First-principles data

Calculations on Al₄AgBa₃ (Pmmn, no. 59) with r²SCAN yield a mean interband ε2 from 800 to 2500 nm of 25.
Calculations on Au₃AgCa₄ (I4/mmm, no. 139) with r²SCAN yield an absorption of a small sphere in water (400 to 700 nm) of 42 μm²/μm³ and an absorption of a small sphere in water (700 to 1350 nm) of 7.3 μm²/μm³.
Calculations on Mo₆HfS₁₄I₄Br₂Cl₆ (C2/m, no. 12) with HSE yield a computed least direct gap of 2.78 eV.
With r²SCAN, we obtain for La₃P₂S (P3̄m1, no. 164) (remark: doubtful) a density of states within about 0.4 eV of the Fermi level of 0.329 states/eV per atom.